At the r²SCAN level, SrLaO2(O2) (Cm) (remark: not an altermagnet) shows a spin polarisation of the current along its most favourable direction of 0.00 %, a largest altermagnetic band splitting of 0.00 eV and a mean altermagnetic spin-splitting energy ⟨ΔE⟩ of 0.000 eV.
At the r²SCAN level, NbCrMnGa (F-43m, #216) shows a modulus of rigidity of 100 GPa, an E of 253 GPa, a Poisson's ratio σ of 0.26, a crystallographic density Dx of 8.11 g/cm3, an inverse volume compressibility of 176 GPa and an A^U of 0.26.
At the r2SCAN+rVV10 level, AcMgGeBr (R-3m) shows an electron effective mass in the ab plane of 0.51 m₀ and a me* along c of 0.70 m₀.
At the r²SCAN level, BaBi(CO3)2 (C2/c, #15) shows a crystallographic density Dx of 5.15 g/cm3.
At the r2SCAN0 level, B4NP2As (P3m1, #156) (at p = 2.5 GPa) shows a calculated VBM–CBM gap of 1.4 eV.
At the r2SCAN+rVV10 level, CsLaS2 (R-3m, #166) (at 300 kelvin) shows a 50% thermal conductivity accumulation frequency at 100 nm grain size of 58 1/cm and a 90% thermal conductivity accumulation frequency at 100 nm grain size of 117 1/cm.
According to r2SCAN shifted to the HSE06 gap, distrontium cerium oxide (Pbam, #55) has an optical absorption edge at 1 μm⁻¹ (direct transitions only) of 4.28 eV, a calculated optical absorption onset relative to Eg of 0.10 eV, an optical absorption edge at 10 μm⁻¹ (direct transitions only) of 4.90 eV, an α_direct at λ = 589 nm of 0.00 per μm and an ideal solar cell efficiency for a 0.5 μm thick absorber with direct absorption only of 0.0 %.
At the r²SCAN level, Mg2MoPd9 (P4/mmm) shows a ħω_p (intraband, unscreened) of 3.42 eV, a minimum unscreened plasma energy over polarizations of 2.34 eV, a lowest plasmon energy ħω_pl of 8.18 eV, a LSPR quality factor −ε′/ε″ (λ = 633 nm) of 0.36, an opaque-surface solar absorptance α_sol of 34 % and a VLT (10 nm film) of 17 %.
At the r²SCAN level, Nb2BC (Cmcm) shows a ratio of absorption cross-section to particle volume for a small sphere suspended in water at wavelengths of 400 to 700 nm of 11 μm²/μm³ and a ratio of absorption cross-section to particle volume for a small sphere suspended in water at wavelengths of 700 to 1350 nm of 6.5 μm²/μm³.
According to HSE06, Sn3TeS2 (Immm) has a calculated VBM–CBM gap of 0.0 eV.
According to r²SCAN, NiIr2Cu (C2/m, #12) has a calculated VBM–CBM gap of 0.0 eV.
According to r2SCAN+U, for one domain at 0 K, terbium orthoferrite (R3c, #161) has an absolute value of the piezoelectric charge constant d33 along the c axis of 23.9 pC/N.
According to r2SCAN+U, NaCuCoO4 (P2/m, #10) has an interband ε2 averaged over 800–2500 nm of 5.3.
According to r2SCAN+SOC, mobile holes (h⁺) in Cd3BeSe4 (P-43m, #215) has a largest ratio of power factor to scattering time at room temperature of 14 ×10¹⁰ W/(m K² s), a largest ratio of power factor to scattering time at 600 K of 45 ×10¹⁰ W/(m K² s) and a largest ratio of power factor to scattering time at 900 K of 68 ×10¹⁰ W/(m K² s).
At the r2SCAN with HSE06 band edges level, the ZrIr2/N-terminated diamond(001) metal-semiconductor junction (remark: this method failed its lab check) shows a Schottky barrier height for electrons of 3.28 eV and a Schottky barrier height for holes of 2.02 eV.
At the PET-OMat-S (machine-learned potential) level, Nb4GaGeC2 (P-6m2, #187) shows a bulk modulus of 184 GPa.
At the r²SCAN level, Tb2SiO4Se (Pbcm, #57) (at 300 kelvin) shows a phonon thermal conductivity along the a axis of 2.5 W/m-K, a lattice thermal conductivity along the b axis of 3.9 W/m-K and a κL along c of 2.2 W/m-K.
According to HSE06, a chlorine–oxygen defect pair (Cl_C–O_i) in 4H-carborundum (P63mc, #186) has a complex binding energy (p-type limit, EF = Ev, positive means attraction) of -0.10 eV, a complex binding energy (EF = Ev + Eg/2, positive means attraction) of 2.30 eV, a complex binding energy (n-type limit, EF = Ec, positive means attraction) of 1.51 eV and a complex binding energy (neutral defects, positive means attraction) of 3.04 eV.
At the r2SCAN+SOC level, C12H17N3O2S (Pc, #7) shows a spin splitting of the valence band of 0.00 meV and a spin-splitting energy ΔE (CB) of 0.00 meV.
According to r²SCAN, yttrium oxide fluoride (P21/c, #14) has a stiffness matrix element C11 of 201 GPa, a stiffness matrix element C12 of 85.7 GPa, a stiffness matrix element C13 of 90.0 GPa, a stiffness matrix element C22 of 226 GPa, a stiffness matrix element C23 of 74.9 GPa and a stiffness matrix element C33 of 237 GPa.
According to LDA, Ga2B4N5As (P3m1, #156) has a DOS within ~0.4 eV of EF of 0.134 states/eV per atom.
According to r²SCAN, KGaTe2 (C2/m) (remark: doubtful: the gap is so narrow that the bands may be crossed or inverted) has a calculated VBM–CBM gap of 0.0 eV.
At the HSE06 level, Na3NpTi2Te6 (C2/m, #12) shows a calculated smallest valence-to-conduction band separation at the same k-point of 1.21 eV.
According to r²SCAN, VWMo2 (P4/mmm) has a PDOS(EF) of vanadium 3d orbitals per eV per atom of V of 0.44, a PDOS(EF) of tungsten 5d orbitals per eV per atom of W of 0.25 and a PDOS(EF) of molybdenum 4d orbitals per eV per atom of Mo of 0.37.